compound; space group; functional; mean force-constant self-term for Te [N/m]; mean force-constant self-term for O [N/m]
TeO2; C2; r2SCAN meta-GGA; 414; 211